Calculated properties

r2SCAN+rVV10 predicts that Hg3ZrS2Cl6 (P2_1/c, monoclinic) has a bulk modulus divided by modulus of rigidity of 2.21, a longitudinal sound velocity of 2.83 km s⁻¹, a transverse sound velocity of 1.50 km s⁻¹, a Debye-averaged speed of sound of 1.68 km s⁻¹, a Debye characteristic temperature of 169 K and a minimum lattice thermal conductivity of 0.37 W/(m·K). GGA-PBEsol predicts that Pb2VO4 (I4/mmm, tetragonal) has a lowest optical phonon frequency at Γ (imaginary shown as negative) of -44.76 cm-1. r2SCAN+rVV10 predicts that RbAuPo (Cmcm, orthorhombic) has a heat of formation of -0.5 eV atom⁻¹. r²SCAN gives ZrGeSb (P4/nmm, tetragonal) a total e–ph coupling constant of 0.37, a share of the total EPC constant due to the three lowest-frequency phonon branches of 24 %, a critical temperature for superconductivity of 0.15 K, an anisotropic T_c of 0.16 K, a McMillan T_c of 0.17 K and a T_c^AD of 0.17 K.